First-principles data

- lithium gadolinium chloride (Li3GdCl6) in C2: r²SCAN+rVV10 unit cell volume 435.6 Å³, number of formula units Z 2
- Cu5Al6 intermetallic in Immm: HSE06 hybrid DFT unit cell volume (22 atoms) 306.5 Å³
- α-cristobalite SiO2: DFT (PBEsol) unit cell volume (12 atoms) 179.3 Å³
- SrAg2GaIn intermetallic in Imm2: r²SCAN+D3(BJ) unit cell volume (Z = 2) 231.2 Å³, volume per atom 23.12 Å³
- MgYIr4 in F-43m: HSE12s unit cell volume (24 atoms) 404.6 Å³, volume per atom 16.86 Å³
- gallium aluminum nitride (GaAl2N3) in Imm2: r²SCAN+rVV10 unit cell volume 128.4 Å³, number of formula units Z 2
- Mg2STe in Pmc21: PET-OMat-S (machine-learned potential) unit cell volume 225.8 Å³, number of atoms in the cell 8
- BeZnO2 in P3m1: DFT (PBE) unit cell volume 38.19 Å³, number of formula units Z 1
- silver indium telluride (AgInTe2) in R3m: PBEsol+D3(BJ) unit cell volume (hexagonal axes, 12 atoms) 381.9 Å³, volume per atom 31.83 Å³
- LiNiZn2 intermetallic in Fm-3m: MACE-MPA-0 (machine-learned potential) unit cell volume (Z = 4) 205.1 Å³, volume per atom 12.82 Å³
- magnesium oxide (MgO) in P63mc: rigid-ion Morse (force field) unit cell volume 145.4 Å³, number of formula units Z 6
- double perovskite Cs2AgInBr6: DFT-LDA unit cell volume 1254 Å³, number of formula units Z 4